| formula | symmetry | system | method | result | measured |
|---|---|---|---|---|---|
| orthorhombic Y₃Ge₅ | - | - | r²SCAN | plasma frequency 2.6 eV; RMS Fermi speed 0.38 ×10⁶ m/s; ω_log 11 meV; Allen–Dynes root-mean-square phonon frequency ω2 14 meV; λ⟨(ħω)²⟩ 170 meV²; phonon energy ħω where cumulative λ(ω) reaches λ/2 10 meV | - |
| ScIrCoSn | F-43m, #216 | - | PET-OMat-S (machine-learned potential) | formation enthalpy -0.55 eV/atom | - |
| Pb5SnSe6 | C2/m | - | r²SCAN+rVV10 | calculated spin-orbit-corrected direct band-gap energy 0.10 eV | - |
| B2 ruthenium aluminide | - | - | revPBE | formation enthalpy -0.64 eV/atom | formation enthalpy = -120 kJ/mol |
| VFeCoNi | Pmmm, #47 | - | r²SCAN | mean atoms-in-molecules (AIM) basin volume for V 9.4 Å³; mean atoms-in-molecules (AIM) basin volume for Fe 11.4 Å³; mean atoms-in-molecules (AIM) basin volume for Co 12.1 Å³; mean atoms-in-molecules (AIM) basin volume for Ni 12.3 Å³ | - |
| β-WB | Cmcm | at 300 K | r²SCAN | frequency at 50% cumulative lattice thermal conductivity for 100 nm grains 121 cm^-1; frequency at 90% cumulative lattice thermal conductivity for 100 nm grains 176 cm^-1 | - |
| Mn₂TeO₆ | P4₂/mnm, #136 | - | HSE06 | magnitude of the largest Mn magnetic moment within atomic spheres 3.39 Bohr magnetons | - |
| CaGa₄O₇ | C2/c, #15 | at 300 kelvin | r²SCAN | ω at 50% κph accumulation 61 cm^-1; ω at 90% κph accumulation 183 cm^-1 | - |